r2SCAN run on La5Al2 (space group Ibam) finished: calculated density = 5.64 g cm⁻³, energy relative to competing phases = 42 meV per atom, cohesion energy = 4.08 eV/atom, D(E_F) = 1.06 per eV per atom
r2SCAN+U run on ZnFeSi2O6 (space group C2/c), at 600 K finished: κ_L along a = 2.4 W/mK, κ_lat (b axis) = 2.2 W/mK, lattice thermal conductivity along the c axis = 4.2 W/mK